## HfZrSnS6 (P312)
rVV10 results
bulk modulus: 36 GPa

## Ti3VC2P2 (P-6m2), ordering with P-6m2 symmetry, 20% of pairs unlike
PBEsol results
bulk modulus: 211 GPa

## lead tetragermanate (PbGe4O9) (C2)
r²SCAN results
bulk modulus: 119 GPa

## Ca2PdIn (P4/mmm)
PET-OMat-S (machine-learned potential) results
remark: doubtful: it relaxed to a cell whose proportions differ from the given one's by over 8%
bulk modulus: 42 GPa

## ScNi2Zn (Fm-3m)
r²SCAN results
bulk modulus: 138 GPa

## YPd4Ga6 (P-6m2)
r²SCAN results
bulk modulus: 124 GPa

## Cs2Rb2RhO4 (C2/m)
r²SCAN results
bulk modulus: 31 GPa

## Ho6FeBi2 (P-62m)
r²SCAN+rVV10 results
bulk modulus: 62 GPa